| compound | symmetry | method | remark | mixing energy relative to Ni3Al and Co3Al in the Pm-3m structure [meV atom⁻¹] |
|---|---|---|---|---|
| Co5NiAl2 | I4/mmm, tetragonal | hybrid DFT (HSE06) | doubtful: the cell and its end members may not have kept one structure | 35.11 |